DFT results

Task: estimate the PBE result for Sn2P2S6 [Pc].
Answer: enthalpy of formation -0.4 eV atom⁻¹

Q: What does r2SCAN+rVV10 give for the (100) surface of K2PdAs2 [Cmcm] (ending in As over K2Pd)?
A: The surface formation energy is 0.5 J/m².

Q: What does HSE06 give for VMgO₃ [Cmcm]?
A: The a is 5.257 Å, the unit-cell edge length b is 10.08 Å, the lattice parameter c is 5.217 Å, the theoretical density is 2.962 g/cc, the nearest-neighbor distance averaged over all atoms is 1.817 Å and the separation of the closest pair of atoms is 1.633 Å.

Q: What does r2SCAN+rVV10 give for WNa₄Se₄S [P2₁/c]?
A: The cell volume per atom is 28 Å³ per atom.

Q: What does optB86b-vdW give for TiGeSb2S6 [P6322]?
A: The enthalpy of formation is -0.5 eV atom⁻¹.

Q: What does r2SCAN+U+rVV10 give for MnNa₂Cl₅ [Cmcm]?
A: The electron effective mass is 12.00 m0.

Q: What does r2SCAN give for Zn₁₀Cu₂Mg [Fmmm]?
A: The maximum ρλ over the transport axes is 13.7 ×10⁻¹⁶ Ω m².

Task: estimate the r2SCAN result for SnRhTa [F4̄3m].
Answer: enthalpy of formation -0.5 eV atom⁻¹

Q: What does r2SCAN give for Sc3B4 [Immm]?
A: The average QTAIM atomic volume of Sc is 10.8 Å³ and the average QTAIM atomic volume of B is 12.8 Å³.

Q: What does r2SCAN give for Zn₂AgMgSr [Imm2]?
A: The interband imaginary permittivity ε″ at 3 eV is 5.1 and the interband imaginary permittivity ε″ at 5 eV is 2.8.

Q: What does r2SCAN give for Hf6Zn6N [Fd-3m]?
A: The C11 is 218 GPa, the C12 is 77.5 GPa and the C44 is 68.6 GPa.

Task: estimate the r2SCAN result for Al₇Au₃Ca [R3̄c].
Answer: free-carrier plasma energy without interband screening 3.85 eV, lowest of the three principal unscreened plasma energies 3.17 eV, energy of the lowest plasmon mode 15.23 eV, solar-weighted absorptance of an optically thick sample 40 %, VLT (10 nm film) 17 % and spectral extent of optical hyperbolicity 0.00 eV

Task: estimate the PBEsol result for cubic perovskite NiLaO₃.
Answer: enthalpy of formation -2.2 eV atom⁻¹

Task: estimate the r2SCAN result for La2MgRh2 [P4/mbm].
Answer: interband imaginary permittivity ε″ at 3 eV 13 and interband imaginary permittivity ε″ at 5 eV 7.2

Q: What does r2SCAN give for ordered CaAl₁.₅Ga₂.₅ [Pm]?
A: The density of states within about 0.2 eV of the Fermi energy is 0.177 states/eV per atom.

Task: estimate the r2SCAN + SOC result for electron carriers in KC₃O₄N₃ [C2/m] (remark: The undoped crystal's own electrons and holes change the coefficient by 10 μV/K or more up to 10¹⁸ per cm³ at 900 K, and the second set's often at heavier doping and lower temperature too. Those values hang on the gap, and on giving electrons and holes the same relaxation time. r2SCAN usually makes a gap too narrow. HSE06 gives these bands a gap of 1.61 eV).
Answer: Seebeck coefficient α for a doping density of 1e+18/cm³ at 600 K -679 μV/K, Seebeck coefficient α for a doping density of 1e+19/cm³ at 600 K -481 μV/K, Seebeck coefficient α for a doping density of 1e+20/cm³ at 600 K -286 μV/K and Seebeck coefficient α for a doping density of 1e+21/cm³ at 600 K -105 μV/K